Simulation summary

| Compound | Symmetry | System | Method | E_vac − E_VBM [eV] |
|---|---|---|---|---|
| potassium hexachlororuthenate(IV) (K2RuCl6) | C2/m | (001) surface plane, top layer KCl2, then Cl, from the bulk band edges | r²SCAN+rVV10 | 5.9 |
| Ga2AlN3 | Imm2 | (132) surface plane, top layer Ga2AlN3, then Ga2AlN3, from the bulk band edges | r²SCAN | 6.2 |
| rhodonite (manganese metasilicate) | - | (01-1) surface plane, top layer half a layer of O, then Mn (out of MnO), O (out of MnO), half a layer of O and Si, from the bulk band edges | HSE06 | 7.0 |
| Ca4MgS5 | I4/m | (001) surface plane | r²SCAN | 5.2 |
| niobium oxyphosphate (NbPO5) | C2/c | (001) surface plane | r²SCAN | 7.7 |
| Nb2P4O15 | P21 | (001) surface, ending in O over O, O, O and Nb, from the bulk band edges | HSE06 | 9.7 |
| Gd3ScO6 | R-3 | (21-34) surface plane, top layer GdO, then GdO and O, from the bulk band edges | HSE06 | 6.0 |
| Cr2Te4O11 | P21/c | (001) surface, ending in O over O and Te, from the bulk band edges | HSE06 | 6.8 |